When cubic K2PtCl6(100)/HfO2(001) (Pbca) is calculated with r2SCAN+rVV10 with HSE06 band edges, the valence band lineup (K2PtCl6 measured from HfO2) is 0.49 eV and the conduction band lineup (K2PtCl6 measured from HfO2) is -2.60 eV.

When tetragonal MgPd2Ga4 in P4_2/mnm, #136 is calculated with r²SCAN, the Pd 4d PDOS at EF (states/eV/Pd atom) is 0.16, the Ga 4s PDOS at EF (states/eV/Ga atom) is 0.12 and the Ga 4p PDOS at EF (states/eV/Ga atom) is 0.28.

We ran rev-vdW-DF2 on trigonal CoPtPd2Si5 in P3m1, #156 (under uniaxial strain of +1.5% in the [0001] direction) and found that its electronic density of states near the Fermi level (within about 0.2 eV) is 0.370 states/eV per atom.

When rhombohedral Cu4SnP10 in R3m, #160 (absolute temperature 600 K) is calculated with r²SCAN, the a-axis phonon thermal conductivity κph is 1.2 W/m-K, the b-axis lattice thermal conductivity is 1.2 W/m-K and the lattice thermal conductivity along [001] is 1.4 W/m-K.

When Ba2AgAlS4 in P21/c is calculated with HSE, the calculated VBM–CBM gap is 3.02 eV.

When rhombohedral K4Y3PuSe8 in R-3m, #166 is calculated with r2SCAN+rVV10, the ⟨q_Bader⟩(K) is 0.80 e, the ⟨q_Bader⟩(Y) is 1.98 e, the ⟨q_Bader⟩(Pu) is 1.74 e and the ⟨q_Bader⟩(Se) is -1.36 e.

When BaLaB12 in Fm-3m is calculated with r²SCAN, the Vzz(Ba) is 0.00 ×10²¹ V/m², the Vzz(La) is 0.00 ×10²¹ V/m², the Vzz(B) is -0.98 ×10²¹ V/m², the B-site field-gradient asymmetry parameter is 0.15, the B quadrupolar coupling constant CQ (absolute value) is 0.963 MHz and the position of the highest-frequency peak in the boron NQR spectrum is 0.484 MHz.

When hexagonal LaInO3 in P6_3/mmc, #194 is calculated with GGA-PBEsol, the min. optical phonon freq. at Γ (imag. as negative) is 68.63 cm^-1, the average ε∞ is 4.611, the orientationally averaged refractive index in the long-wavelength limit is 2.147 and the optical anisotropy Δn (ne − no) is -0.024.

When W2SiO6 in P1 (no spin) is calculated with r²SCAN, the crystal density is 7.66 g cm⁻³, the E_coh per atom is 6.51 eV/atom and the DOS at the Fermi level is 0.095 per eV per atom.

When NaCdPuCl6 in P-31c is calculated with r2SCAN+rVV10, the absolute value of the spin moment μS at the Pu site (SOC included) is 4.55 μB and the net spin magnetic moment including spin–orbit interaction is 4.86 μB per formula unit.

We ran r²SCAN on YAg6Al6 in Immm and found that its maximum ρλ over the transport axes is 20.5 ×10⁻¹⁶ Ω m².

When K2PaSe3 in C2/m is calculated with r2SCAN+rVV10, the conduction-band effective mass is 14.00 m_e.

We ran r²SCAN on hexagonal Ba5Er2Al2ZrO13 in P6_3/mmc, #194 (remark: has imaginary modes; without LO-TO splitting) and found that its maximum zone-center phonon frequency (no LO-TO splitting) is 1017 cm^-1.

We ran r²SCAN on rhombohedral RbZn2(BO3)Cl2 in R32, #155 and found that its largest electro-optic tensor element rij is 0.53 pm/V, its maximum electro-optic figure of merit n³r is 1.98 pm/V and its maximum electro-optic figure of merit n³r/ε (ε along the field) is 0.44 pm/V.

When monoclinic Mg2TiNbN4 in P2/m, #10 is calculated with r²SCAN, the interband ε2 at 3 eV is 11 and the interband ε2 at 5 eV is 5.5.

We ran GGA-PBEsol on filled skutterudite LaFe4Sb12 and found that its bulk elastic modulus is 100 GPa. In the lab, it shows a bulk modulus of 89 GPa (skutterudite, 298 K, 99% dense).

When LiCaGdS3 in C2/m is calculated with r²SCAN, the energy above the convex hull is 40 meV atom⁻¹, the E_coh per atom is 4.92 eV/atom and the crystal density is 3.85 g cm⁻³.

We ran r²SCAN on a (101)-oriented surface of tetragonal Nb2Cu in I4/mcm, #140 (9.5 Å thin film) and found that its electronic density of states near the Fermi level (within about 0.2 eV) is 1.075 states/eV per atom.

When trigonal KLi2AcAs2 in P-3m1, #164 is calculated with r2SCAN+rVV10, the electron effective mass in the ab plane is 0.55 m_e and the me* along c is 2.5 m_e.

When monoclinic AlGaSb2O8 in P2, #3 (biaxial ε∥ = -0.5%, (001) plane) is calculated with r²SCAN, the min. optical phonon freq. at Γ (imag. as negative) is 177.3 cm^-1, the average ε∞ is 3.942 and the orientationally averaged refractive index in the long-wavelength limit is 1.985.

We ran r2SCAN+U shifted to the HSE06 gap on monoclinic Mn5VO8 in C2/m, #12 and found that its calculated onset energy in excess of the band gap Eg is 0.59 eV, its direct absorption edge (α = 10 μm⁻¹) is 3.48 eV, its direct-transition absorption coefficient α(589 nm) is 0.00 per μm and its ideal solar cell efficiency for a 0.5 μm thick absorber with direct absorption only is 4.7 %.

When cubic InVF6 in Fm-3m, #225 is calculated with HSE, the size of the largest magnetic moment inside any vanadium atomic sphere is 1.55 μB.

When cubic Bi3In5Se12 in Ia-3d, #230 is calculated with HSE06+D3, the E_form is -0.47 eV/atom.

We ran r²SCAN on the (105) surface of Fe5Al4Si in P4/mmm (ending in Fe5Al4Si over Fe5Al4Si) and found that its displacement of surface silicon atoms away from the middle of the slab is 0.04 angstrom.